With r2SCAN+rVV10, we obtain for monoclinic C₁₁H₁₀O₅ (P2₁) an electron band mass of 13.00 m₀.
Calculations on rhombohedral Y₂Fe₁₇C₃ (R3̄m) with r²SCAN yield a 11 component of the elastic stiffness tensor in Voigt notation of 254 GPa, a 12 component of the elastic stiffness tensor in Voigt notation of 94.4 GPa, a 13 component of the elastic stiffness tensor in Voigt notation of 96.5 GPa, a 33 component of the elastic stiffness tensor in Voigt notation of 308 GPa, a 44 component of the elastic stiffness tensor in Voigt notation of 77.2 GPa and a 14 component of the elastic stiffness tensor in Voigt notation of -0.9 GPa.
With r²SCAN, we obtain for monoclinic Ca₂Ga₂Al (C2/m) an electric field gradient (EFG) V_zz at aluminum nuclei of 0.98 ×10²¹ V/m², an EFG asymmetry parameter η at the Al site of 0.80, an unsigned quadrupole coupling constant (QCC) of Al of 3.47 MHz and a maximum aluminum nuclear quadrupole resonance (NQR) frequency of 0.948 MHz.
Calculations on tetragonal Sr₂ZnO₂IBr (I4mm) with r2SCAN+rVV10 yield a layer thickness z_max − z_min from atomic coordinates of 6.30 Å, a layer strain upon isolation from the bulk of -0.4 %, a stacking period per layer in the parent crystal of 8.95 Å and a shortest interatomic distance between layers of 3.99 Å.
Calculations on the (001) surface of Ca9In3O2 (C2/m) with r²SCAN yield a r²SCAN adsorption energy E_ads of molecularly adsorbed N₂ of -0.75 eV.
With DD-RSH-CAM, we obtain for a Cl_O center in orthorhombic Sr₂Al₂O₅ (Ima2) (Wyckoff 8c, x = 0.14, y = 0.05, z = 0.49) a charge-state transition level (+1/0) referenced to the VBM of 5.36 eV, a charge-state transition level (+1/0) under the CBM of 0.95 eV, a charge-state transition level (0/−1) referenced to the VBM of 5.44 eV and a charge-state transition level (0/−1) under the CBM of 0.87 eV.
Calculations on hexagonal Zr₅As₃S (P6₃/mcm) with r²SCAN yield an electric field gradient (EFG) V_zz at arsenic nuclei of 8.60 ×10²¹ V/m², an EFG asymmetry parameter η at the As site of 0.32, an unsigned quadrupole coupling constant (QCC) of As of 64.7 MHz, a maximum arsenic nuclear quadrupole resonance (NQR) frequency of 32.9 MHz, an electric field gradient (EFG) V_zz at sulfur nuclei of -2.36 ×10²¹ V/m² and an EFG asymmetry parameter η at the S site of 0.00.
Calculations on tetragonal LiSc₃Ru₂ (P4/mmm) with r²SCAN yield a real part of the dielectric constant at a wavelength of 633 nm of -0.13 and an imaginary permittivity ε″ at 633 nm of 16.
Calculations on trigonal BaSrGa₄O₈ (P3̄1m) with evGW@r2SCAN yield a calculated band gap of 5.80 eV.
With r²SCAN, we obtain for rhombohedral Na₂IrTeO₆ (R3) an electric field gradient (EFG) V_zz at tellurium nuclei of 7.82 ×10²¹ V/m² and an EFG asymmetry parameter η at the Te site of 0.27.
With r²SCAN, we obtain for Na4Al3Si3O12Cl (P-43n) an electric field gradient (EFG) V_zz at sodium nuclei of -0.032 ×10²¹ V/m², an EFG asymmetry parameter η at the Na site of 0.00, an unsigned quadrupole coupling constant (QCC) of Na of 0.082 MHz, a maximum sodium nuclear quadrupole resonance (NQR) frequency of 0.041 MHz, an electric field gradient (EFG) V_zz at aluminum nuclei of -0.30 ×10²¹ V/m² and an EFG asymmetry parameter η at the Al site of 0.00.
With r²SCAN, we obtain for montebrasite (LiAl(PO₄)(OH)) (evaluated at temperature T = 600 K) a heat-carrier mean free path (median) of 14 nm, a v_median of heat-carrying phonons of 4.7 km s⁻¹ and a median relaxation time of heat-carrying phonons of 2.7 ps.
With Boltzmann equation in PET-MAD, on a structure that the potential relaxed and DFT didn't, we obtain for cubic LiCo₄GaO₈ (F4̄3m) (temperature: 300) an average lattice thermal conductivity at 300 K from the Boltzmann transport equation with a machine-learned potential of 78.38 W/m-K, a lattice contribution to the thermal conductivity at 300 K, maximum over all directions (Boltzmann transport, machine-learnt potential) of 78.38 W/m-K, a phonon thermal conductivity κ_ph in the direction where it is lowest, from the Boltzmann equation with an ML potential at 300 K of 78.38 W/m-K, a highest-to-lowest directional ratio of lattice thermal conductivity κ_l at 300 K obtained by solving the BTE with a machine learning potential (MLP) of 1.00, a MLIP-BTE average κ_lat at 300 K with no isotope scattering of 79.56 W/m-K and a mean relative phonon linewidth at 300 K (BTE, machine-learning potential) of 0.31 %.
Calculations on Se on Te's site in Ga2TeSe2 (I41md) (in the growth that favours it most) with r2SCAN+rVV10 with HSE06 band edges (remark: further charges may be stable) yield a defect formation energy of the 0 charge state for E_F at the valence band edge of 0.18 eV and a defect formation energy of the -2 charge state for E_F at the valence band edge of 4.72 eV.
Calculations on CaGdCuSe2S (Cmcm) with r²SCAN yield an electric field gradient (EFG) V_zz at calcium nuclei of -1.44 ×10²¹ V/m², an EFG asymmetry parameter η at the Ca site of 0.81, an unsigned quadrupole coupling constant (QCC) of Ca of 1.42 MHz, a maximum calcium nuclear quadrupole resonance (NQR) frequency of 0.282 MHz, an electric field gradient (EFG) V_zz at gadolinium nuclei of 1.64 ×10²¹ V/m² and an EFG asymmetry parameter η at the Gd site of 0.10.
Calculations on tetragonal Ni₂PtCu (I4/mmm) with r²SCAN yield a compression modulus of 213 GPa.